Calculated properties

tetragonal Zr2Ga in I4/mcm
functional: DFT (r2SCAN)
1D u_rms(Zr) at 298 K: 0.076 Å
1D u_rms(Ga) at 298 K: 0.077 Å